GAM predicts that SrYScTe₄ (P2/m) has a unit-cell volume (Z = 1) of 265.6 Å³ and a volume per atom of 37.94 Å³. r2SCAN+rVV10 gives Sn2P2Se6 (Pc) a unit cell volume (Z = 2) of 524.0 Å³ and a volume per atom of 26.20 Å³.